Simulation summary

Calculations on Na2BeO2 (C2/m) with r²SCAN yield a total magnetic moment of 0.00 μB per formula unit.

With r²SCAN+U, we obtain for CsVOF3 (Pbam) (remark: the magnetic order is undecided) a total magnetic moment of 1.00 μB/formula unit.